{"formula": "CuMg3O4", "sg": "#65", "case": "point defect V_O×, Wyckoff site 4h, x = 0.27, y = 0, z = 0.5, oxygen-rich growth", "xc": "DFT (r2SCAN)", "formation energy of the unrelaxed defect [eV]": 5.18, "change in net magnetic moment [μB]": 2}
{"formula": "BNi2Rh4Sn2", "sg": "#139", "case": "point defect V_Ni×, at the Ni-rich extreme", "xc": "DFT (r2SCAN)", "formation energy of the unrelaxed defect [eV]": 1.03, "change in net magnetic moment [μB]": -0.2}
{"formula": "AlIn3N4", "sg": "#8", "case": "point defect V_Al×, at the Al-rich extreme", "xc": "DFT (r2SCAN)", "formation energy of the unrelaxed defect [eV]": 11.35}
{"formula": "AlGaP2", "sg": "#115", "case": "point defect V_Ga×, at the Ga-rich extreme", "xc": "DFT (r2SCAN)", "formation energy of the unrelaxed defect [eV]": 4.93, "change in net magnetic moment [μB]": 3}